DFT results

Crystal; Space group; Theory; Remark; Result
Cs2MnPdBr6; Fm-3m; r²SCAN+U+rVV10; -; net moment 3.0 μB per formula unit
NaZnPuO5; C2/c; r2SCAN; -; net moment 0.00 μB per formula unit
Zn5In2Te8; I-4m2; HSE06; -; total magnetic moment 0.00 μB per formula unit
BaCaCo2O8; C2; PBEsol; another spin order may be lower; magnetic moment 2.00 μB/formula unit
K2BaPo2; C2/m; r2SCAN; -; net magnetic moment 0.00 μB per formula unit
BaTi3SbAs3; Fmmm; r²SCAN+rVV10; -; magnetic moment per formula unit 0.00 μB
KZnP; P63/mmc; LAK; -; total spin moment 0.00 μB per formula unit
BeSb2O6; P42/mnm; HSE06; -; total spin moment 0.00 μB per formula unit